DFT results

Crystal; Space group; Theory; Result
α-Ga4GeO8; C2/m; r2SCAN; "mean phonon frequency (Ga) 249 cm-1; mean phonon frequency (Ge) 275 cm-1; mean phonon frequency (O) 500 cm-1"
NiTi2O5; C2/c, No. 15; r²SCAN+U; "mean phonon frequency (Ni) 218 cm-1; mean phonon frequency (Ti) 312 cm-1; mean phonon frequency (O) 447 cm-1"
SrLu2O4; Pnma, No. 62; r2SCAN; "mean phonon frequency (Sr) 147 cm-1; mean phonon frequency (Lu) 139 cm-1; mean phonon frequency (O) 391 cm-1"
SrMn2F6; P-31m; r²SCAN+U; "mean phonon frequency (Sr) 135 cm-1; mean phonon frequency (Mn) 205 cm-1; mean phonon frequency (F) 250 cm-1"
Cu2TiSe3; C2/m; r2SCAN; "mean phonon frequency (Cu) 139 cm-1; mean phonon frequency (Ti) 218 cm-1; mean phonon frequency (Se) 157 cm-1"
Sr2Ag2SbP; P-6m2, No. 187; r²SCAN+rVV10; "mean phonon frequency (Sr) 105 cm-1; mean phonon frequency (Ag) 94 cm-1; mean phonon frequency (Sb) 120 cm-1; mean phonon frequency (P) 187 cm-1"
Ba3MnUS6; R-3c, No. 167; r²SCAN+rVV10; "mean phonon frequency (Ba) 90 cm-1; mean phonon frequency (Mn) 140 cm-1; mean phonon frequency (U) 100 cm-1; mean phonon frequency (S) 209 cm-1"
C5H4CuN3O; Pnma, No. 62; r²SCAN+rVV10; "mean phonon frequency (Cu) 147 cm-1; mean phonon frequency (C) 851 cm-1; mean phonon frequency (O) 421 cm-1; mean phonon frequency (N) 666 cm-1; mean phonon frequency (H) 1677 cm-1"